Simulation summary

Task: estimate the r2SCAN with HSE06 band edges result for hydrogen in an interstitial position in orthorhombic Sn₇TiO₁₆ (Immm, No. 71) (remark: further charges may be stable).
Answer: emission width at 300 K (hole capture at charge 0) 0.60 eV

Q: What does PBEsol give for tetragonal Au₂AgPS₄ (I4̄2m, No. 121)?
A: The energy of formation is -0.1 eV/atom.

Task: estimate the PBEsol result for hexagonal ordered CaZnSi₀.₅Ge₀.₅ (P6̄m2, No. 187).
Answer: energy of formation -0.5 eV/atom

Task: estimate the r2SCAN result for tetragonal Zn₅Sc₄Y (P4/mmm, No. 123).
Answer: theoretical band gap 0.0 eV

Task: estimate the r2SCANh result for monoclinic CdCu₂GeTe₃S (Cm, No. 8).
Answer: theoretical band gap 0.8 eV

Task: estimate the EAM (force field) result for monoclinic CuAg₉ (C2/m, No. 12).
Answer: bulk modulus 109 GPa

Q: What does r2SCAN with HSE06 band edges give for Ba vacancy in Ba2DySbO6 (Fm-3m) (remark: further charges may be stable)?
A: The zero phonon line (electron capture at charge -1) is 4.83 eV, the relaxation energy (electron capture at charge -1) is 0.98 eV, the mean phonon energy (electron capture at charge -1) is 50 meV, the lower bound on the Huang Rhys factor (electron capture at charge -1) is 19.7, the classical barrier to nonradiative capture (electron capture at charge -1) is 3.79 eV and the emission peak if radiative (electron capture at charge -1) is 3.85 eV.

Q: What does r2SCAN with HSE06 band edges give for Sb on W's site in triclinic WO3 (P-1) (site 2i at 0.25 0.53 0.72)?
A: The transition level above valence band (0/-1) is 0.89 eV and the transition level below conduction band (0/-1) is 2.08 eV.

Task: estimate the r2SCAN+D3(BJ)-ATM result for neutral carbon in an interstitial position in cubic Rh₇Mo (Fm3̄m, No. 225) (Rh-rich limit, 32-atom supercell).
Answer: defect formation energy 1.0 eV

Task: estimate the r2SCAN+rVV10 result for triclinic C₇H₅O₂Cl (P1̄, No. 2).
Answer: elastic constant (C44) 15.3 GPa, elastic constant (C55) 6.6 GPa, elastic constant (C66) 7.0 GPa, elastic constant (C14) -0.4 GPa, elastic constant (C15) 0.2 GPa and elastic constant (C16) 0.5 GPa

Q: What does r2SCAN+rVV10 give for rhombohedral PuZn₂KCl₈ (R3̄, No. 148)?
A: The distance to the next valence band of its spin is 0.19 eV and the distance to the valence top of the other spin is 1.30 eV.

Q: What does r2SCAN shifted to the HSE06 gap give for trigonal AcGeIrO₆ (P3̄1c, No. 163)?
A: The refractive index at 589 nm (across c) is 1.67 and the refractive index at 589 nm (along c) is 2.51.

Task: estimate the HSE06 result for tetragonal ordered Hf₀.₅Zr₀.₅VSi (I4mm, No. 107).
Answer: lowest optical phonon at the zone centre (negative if imaginary) 133.4 cm⁻¹

Q: What does r2SCAN+rVV10 give for CsTlPaCl6 (P-31c)?
A: The field gradient Vzz (Cs) is 3.43 ×10²¹ V/m², the field gradient's asymmetry (Cs) is 0.00, the quadrupole coupling size (Cs) is 0.284 MHz, the highest NQR line (Cs) is 0.061 MHz, the field gradient Vzz (Tl) is 10.2 ×10²¹ V/m² and the field gradient's asymmetry (Tl) is 0.00.

Task: estimate the r2SCAN+U result for triclinic TiSn₂V₃P₆O₂₄ (P1, No. 1).
Answer: electron density of states mass 6.5 m_e, effective density of conduction states at 300 K 4.1e+20 per cm³, distance to the next conduction band of its spin 0.05 eV, distance to the conduction bottom of the other spin 0.99 eV, hole density of states mass 15 m_e and effective density of valence states at 300 K 1.5e+21 per cm³

Task: estimate the r2SCAN result for hexagonal Al₈BeZn₃O₁₆ (P6₃mc, No. 186).
Answer: density 4.41 g/cm³, energy above competing phases 20 meV/atom and cohesive energy 5.90 eV/atom

Task: estimate the r2SCAN result for monoclinic TiLi₂O₃.
Answer: mean phonon frequency (Li) 346 cm-1, mean phonon frequency (Ti) 303 cm-1 and mean phonon frequency (O) 442 cm-1

Q: What does DD-r2SCANH give for rhombohedral AgNO₃ (R3̄c, No. 167)?
A: The theoretical band gap is 4.9 eV.

Task: estimate the r2SCAN result for tetragonal IrRu₃Sc₄ (I4/mmm, No. 139).
Answer: interband ε2 (3 eV) 12 and interband ε2 (5 eV) 14

Q: What does r2SCAN give for tetragonal LaTlO (P4/nmm, No. 129)?
A: The unscreened plasma energy of free electrons is 3.50 eV, the least unscreened plasma energy over polarisations is 1.47 eV, the lowest plasmon is 12.57 eV, the sunlight absorbed by an opaque piece is 47 % and the width of hyperbolic range is 0.27 eV.

Q: What does HSE06 give for Tb2Ti2O5S2 (I4/mmm) (remark: 4f levels left out)?
A: The theoretical band gap is 1.9 eV.

Task: estimate the r2SCAN+rVV10 result for orthorhombic C₂H₂F₃NO (P2₁2₁2₁, No. 19).
Answer: distance to the next valence band 0.00 eV

Q: What does HSE06 give for tetragonal Sc₂DyK₃O₆ (I4̄2d, No. 122) (remark: 4f levels left out)?
A: The theoretical least direct gap is 4.89 eV and the theoretical band gap with spin-orbit coupling is 4.88 eV.

Q: What does r2SCAN shifted to the HSE06 gap give for orthorhombic Ta₂BaO₆ (Pmma, No. 51)?
A: The refractive index at 589 nm (along a) is 2.04, the refractive index at 589 nm (along b) is 2.21 and the refractive index at 589 nm (along c) is 2.12.